DFT results

When HfTe₃ (space group P2₁/m) is calculated with r2SCAN+rVV10, the unit cell volume is 232.9 Å³, the number of atoms in the cell is 8 and the volume per atom is 29.11 Å³.

When La2In3Sn3 (space group Pmmm) is calculated with DFT-PBE, the volume of the conventional unit cell (8 atoms) is 221.9 Å³.